Simulation summary

Pb2S4Zr (Pbam); DFT-r2SCAN; energy of formation: -1.14 eV/atom
Rb2SrCeO4 (P2/m); DFT-r2SCAN; energy of formation: -2.68 eV/atom
AlCs2InSe4 (C2/c); DFT-r2SCAN; energy of formation: -1.27 eV/atom
Co7Ge6Zr4 (Im-3m); DFT-r2SCAN; energy of formation: -0.54 eV/atom
tetragonal Bi2Pd; DFT-r2SCAN; energy of formation: -0.15 eV/atom
O14S2Sm2Te2Zn (P-1); DFT-r2SCAN; energy of formation: -2.07 eV/atom
CoSi2Zr3 (Pnma); DFT-r2SCAN; energy of formation: -0.77 eV/atom
BiCuO2 (P63/mmc); SevenNet-l3i5+D3(BJ) (machine-learned potential); energy of formation: -0.84 eV/atom